Computed values

compound	space group	system	functional	remark	interaction energy of the pair (negative for attraction) [eV]
monoclinic Ca4 O16 Pb1 Y7	C2	middle impurity pair	r²SCAN	-	-0.615
V9Zn2Si16	P1	close pair	r²SCAN	doubtful	0.136
triclinic In6 Re1 Se7	P1	middle impurity pair	rVV10	-	-0.379